{"compound": "Cu₂NdLaO₂S₂", "space_group": "P4mm", "method": "r²SCAN", "volume of the conventional unit cell (Z = 1) [Å³]": 132.8}
{"compound": "ZnCd₂Hg₂Te₅", "space_group": "I4̄m2", "method": "r²SCAN", "conventional cell volume (20 atoms) [Å³]": 678.6}
{"compound": "α-Al₂O₃", "method": "SevenNet-l3i5 (machine-learned potential)", "conventional cell volume (hexagonal axes, Z = 6) [Å³]": 262.5}
{"compound": "ZnTl₂F₄", "space_group": "I4/mmm", "method": "GGA-PBEsol", "unit cell volume (14 atoms) [Å³]": 232.1}
{"compound": "Al₆PtGe₂", "space_group": "P6̄2m", "method": "PET-OMAD-S (machine-learned potential)", "unit cell volume (9 atoms) [Å³]": 150.1}
{"compound": "CrSr₂GeO₆", "space_group": "P4/mmm", "method": "r2SCAN+U", "cell volume V (20 atoms) [Å³]": 221.8}
{"compound": "SiSn", "space_group": "Fmmm", "method": "r²SCAN", "unit cell volume [Å³]": 455.8, "number of formula units Z": 8}
{"compound": "LaZn₂Ca", "space_group": "Fm3̄m", "method": "OFR2", "unit-cell volume (16 atoms) [Å³]": 391.4}
{"compound": "CrAsS₃", "space_group": "C2/m", "method": "r2SCAN+rVV10", "volume of the unit cell (40 atoms) [Å³]": 837.6}
{"compound": "Sc₂AsP", "space_group": "P4/mmm", "method": "GGA-PBEsol", "volume of the conventional unit cell [Å³]": 75.87, "number of formula units Z": 1}
{"compound": "TiGe", "space_group": "P213", "method": "r²SCAN", "conventional cell volume (8 atoms) [Å³]": 130.4}
{"compound": "AlTi₃", "space_group": "P6₃/mmc", "method": "EAM (force field)", "unit cell volume [Å³]": 142.4, "number of atoms in the cell": 8}